Simulation summary

r²SCAN+U gives Sr2DyMoO6 [P2_1/c] a ΔE_f of -3.09 eV atom⁻¹.